First-principles data

OFR2 run on BaLa₂MgO₅ (Immm, #71) finished: unit cell volume = 273.6 Å³, number of atoms in the cell = 18, volume per atom = 15.20 Å³
r2SCAN meta-GGA run on Al₃SiTi₄ (I4/mmm, #139) finished: unit cell volume = 248.0 Å³, number of atoms in the cell = 16
r²SCAN+rVV10 run on Ba₂NbO₄ (I4/mmm, #139) finished: volume of the unit cell (14 atoms) = 223.0 Å³
r²SCAN+rVV10 run on F₆InScSn (P3m1, #156) finished: volume of the unit cell = 149.0 Å³, number of atoms in the cell = 9, volume per atom = 16.56 Å³
r2SCAN meta-GGA run on S₂Se₆TlV₄ (Cm, #8) finished: conventional cell volume (26 atoms) = 645.1 Å³, volume per atom = 24.81 Å³
DFT-LDA run on CsC (P-62m) finished: cell volume V (12 atoms) = 346.5 Å³
r2SCAN meta-GGA run on ScBO3 (P6322) finished: volume of the unit cell (10 atoms) = 101.5 Å³
DFT (PBE) run on ordered Ta₀.₅Nb₀.₅As₀.₅P₀.₅ (Imm2, #44) finished: volume of the unit cell (8 atoms) = 134.2 Å³